| Crystal | Symmetry | Method | Energy spacing of the two uppermost valence bands [eV] |
|---|---|---|---|
| AgS2IO8 | C2/m | r²SCAN+rVV10 | 0.63 |
| TbO(OH) | P21/m | r2SCAN meta-GGA | 0.37 |